DFT results

La8AgCu2 in C2/m, No. 12 by DFT-r2SCAN => conventional cell volume (22 atoms) 675.2 Å³
In4AlSb5 in Imm2, No. 44 by PET-MAD-S 1.6 (machine-learned potential) => conventional cell volume 675.9 Å³, number of formula units Z 2